First-principles data

Crystal & Symmetry & System & Functional & Remark & Result \\
\hline
Ag4Sn4Sr3 & Immm & - & DFT (r2SCAN) & - & interband ε2 at 3 eV 15; interband ε2 at 5 eV 4.9 \\
kagome Fe3Sn2 & R-3m & (02-21) facet & r²SCAN+rVV10 & perhaps lowered by a distortion & surface formation energy 1.4 J/m² \\
CsNa2TiBr6 & P1 & - & r²SCAN+U+rVV10 & - & magnetization M 0.1 μB per atom \\
CaRhZn & Pnma & - & DFT (r2SCAN) & - & Rh 4d orbital occupancy per atom 9.0; Rh 4d-band center vs. EF (occupied states) -1.72 eV; Zn 3d orbital occupancy per atom 10; Zn 3d-band center vs. EF (occupied states) -6.97 eV \\
CNSiTi3 & P-3m1 & - & DFT (r2SCAN) & - & bare conduction-electron plasma energy Ep 3.26 eV; lowest bare plasma energy over all polarisations 2.59 eV; lowest plasmon excitation energy 16.99 eV; plasmonic quality factor −ε1/ε2 at 633 nm 0.18; solar absorptivity of the opaque material 41 %; daylight transmittance of a 10 nm film 25 % \\
BaPdAs2 & Cmcm & - & r²SCAN + spin-orbit coupling & The undoped crystal's own electrons and holes change the coefficient by 10 μV/K or more up to 10²¹ per cm³ at 300 K, up to 10²¹ at 600 K and up to 10²¹ at 900 K, and the second set's often at heavier doping and lower temperature too. Those values, of which some even have their sign reversed, hang on the overlap, and on giving electrons and holes the same relaxation time. r2SCAN can close a real gap & thermopower S (undoped, a direction, 300 K) 19 μV/K; thermopower S (undoped, a direction, 600 K) 24 μV/K; thermopower S (undoped, a direction, 900 K) 19 μV/K; undoped b-axis Seebeck coefficient at 600 K -11 μV/K; undoped b-axis Seebeck coefficient at 900 K -11 μV/K \\
Ag2Cl6NaSc & R3 & +1.5% (0001) biaxial strain, out-of-plane dimension fixed & DFT (LDA) & - & strain-induced change in total energy 2.896 meV per atom; average in-plane stress (σxx + σyy)/2 (tensile > 0) 1.356 GPa \\
BaFeLaO6Ta & Cm & - & PBEsol+DMFT & - & long-time d-shell moment in the paramagnet (maximum over sites) 3.827 μB; maximum equal-time d-shell moment 3.854 μB \\
AgHLa2O3 & Immm & - & SevenNet-l3i5 (machine-learned potential) & - & lowest zone-center optical phonon frequency (negative if imaginary) -492.1 1/cm \\
C13H18N4S & P-1 & - & r²SCAN+rVV10 & - & enthalpy of formation 0.0 eV/atom \\
Ti3Nb3Si4 & Amm2 & - & DFT (r2SCAN) & - & partial DOS of Ti 3d states at EF per eV and Ti atom 0.50; partial DOS of Nb 4d states at EF per eV and Nb atom 0.39; partial DOS of Si 3p states at EF per eV and Si atom 0.076 \\
Al2Ir2MnTi2Zn & P-4m2 & - & DFT (r2SCAN) & - & ρλ along the worst axis 26.5 ×10⁻¹⁶ Ω m² \\
BrGdHN & P6_3mc & - & r²SCAN+rVV10 & - & principal component of the electric field gradient at the bromine site 6.96 ×10²¹ V/m²; asymmetry parameter of the electric field gradient at Br 0.00; magnitude of CQ(Br) 52.0 MHz; maximum bromine nuclear quadrupole resonance (NQR) frequency 26.0 MHz \\
Ba3MoO9Y2 & Immm & - & DFT (r2SCAN) & - & crystallographic density Dx 5.92 g/cc \\
ordered GeTe0.5Se0.5 & Pmc2_1 & - & HSE06 + spin-orbit coupling & - & intrinsic carrier concentration ni at T = 300 K 7.4e+15 per cm³; intrinsic carrier concentration ni at T = 600 K 1.1e+18 per cm³; intrinsic carrier concentration ni at T = 900 K 8.1e+18 per cm³ \\
GaS (gallium monosulfide) & C2/m & two-dimensional crystal, thickness of 2 layers & rVV10 & - & energy of cleavage 0.4 J/m² \\